compound & space group & system & theory & remark & result \\
\hline
C14H10N6S4Zn & P21212 & H vacancy, site 4c at 0.22 0.22 0.93 & r2SCAN+rVV10 with HSE06 band edges & - & E(+1/0) - E$_{VBM}$ 0.71 eV; E$_{CBM}$ - E(+1/0) 1.93 eV; E(0/−1) - E$_{VBM}$ 1.14 eV; E$_{CBM}$ - E(0/−1) 1.50 eV \\
amorphous Hf2Si2O5N2 & - & Sn on Si's site, mean over sites & HSE06 & this method missed its lab check in oxides; a learned potential made the glass; only 1 of 6 sites gave a value & vertical transition level (+1 → 0) relative to the valence band maximum 1.58 eV; vertical defect level below E$_c$, charge state +1 to 0 2.59 eV; vertical transition level (0 → -1) relative to the valence band maximum 3.86 eV; vertical defect level below E$_c$, charge state 0 to -1 0.77 eV \\
BiCm$_3$O$_7$ & Cmcm & - & r²SCAN & - & hull distance 5 meV atom⁻¹; atomization energy per atom 5.82 eV/atom; calculated density 10.73 g/cm3; total magnetization 0.00 μB per formula unit; ΔE$_f$ with SOC -2.711 eV/atom \\
BaSm$_2$Ti$_3$O$_{10}$ & Cmcm & - & r²SCAN & has imaginary modes; without LO-TO splitting & top zone-centre optical mode 875 cm⁻¹ \\
Mg$_2$RhP & Amm2 & - & r²SCAN & - & second-order elastic constant C$_{44}$ 24.1 GPa; second-order elastic constant C$_{55}$ 31.1 GPa; second-order elastic constant C$_{66}$ 43.7 GPa \\
C$_{16}$H$_{11}$MnN$_4$O$_3$ & P-1 & - & r2SCAN+rVV10 shifted to the HSE06 gap & - & n at 589 nm along the indicatrix axis 40° from the crystallographic c axis 1.78; 589 nm refractive index along an indicatrix axis inclined at 23° to a 1.99; principal refractive index at 589 nm (49° from b) 2.09 \\
CaPdBN & P4/nmm & - & SCAN+rVV10 & doubtful: it includes the strain energy of another functional's geometry & E$_f$ -1.12 eV/atom \\
P$_2$Te$_2$O$_9$ & Cc & $\mathrm{Vac_{Te}}$, site 4a: 0.03 0.47 0.06 & r2SCAN with HSE06 band edges & further charges may be stable & E(0/−1) - E$_{VBM}$ 1.40 eV; E$_{CBM}$ - E(0/−1) 3.67 eV; E(−1/−2) - E$_{VBM}$ 1.53 eV; E$_{CBM}$ - E(−1/−2) 3.54 eV; E(−2/−4) - E$_{VBM}$ 2.50 eV; E$_{CBM}$ - E(−2/−4) 2.57 eV \\
cattierite (CoS$_2$) & - & - & r²SCAN & - & B/G 1.77; P-wave velocity V$_P$ 6.49 km s⁻¹; transverse acoustic velocity 3.69 km s⁻¹; Debye velocity 4.10 km s⁻¹; Debye temperature θ$_D$ 505 K; κ$_L$,min 1.3 W/(m·K) \\
TiTcO$_4$ & Pnc2 & - & HSE06 & - & calculated band gap 2.40 eV \\
EuMg(CO$_3$)$_2$ & R-3 & - & r²SCAN & - & average Bader volume of Eu 18.5 Å³; average Bader volume of Mg 4.6 Å³; average Bader volume of C 3.2 Å³; average Bader volume of O 14.1 Å³ \\
Rb$_4$ZrTiSb$_4$ & I222 & - & PBEsol & - & Debye temperature from elastic constants 120.8 K \\
La$_2$BiH$_2$I & P-3m1 & - & r²SCAN & - & hull distance 53 meV atom⁻¹; atomization energy per atom 3.80 eV/atom; calculated density 6.98 g/cm3; ΔE$_f$ with SOC -1.113 eV/atom \\
MoH$_2$ & Fm-3m & - & r2SCAN+Gutzwiller & - & m*/m$_{band}$ (Gutzwiller approximation) 1.06; electronic specific heat coefficient per formula unit (Gutzwiller approximation) 2.7 mJ/(mol K²); Gutzwiller rms local moment √⟨m_z²⟩ at the most magnetic site 1.68 Bohr magnetons \\
Zr$_2$Cr$_4$Si$_3$C$_3$ & C2/c & - & r²SCAN & - & E$_f$ -0.43 eV/atom \\
K2MgMoO2(AsO4)2 & P1 & - & HSE06 & - & calculated smallest valence-to-conduction band separation at the same k-point 3.94 eV \\